Simulation summary

We ran r2SCAN on Ti8Nb2Rh (C2/m) and found that its calculated band-gap energy is 0.00 eV. We ran HSE06 on IrCdBi2O8 (Cmmm) and found that its calculated band-gap energy is 0.00 eV.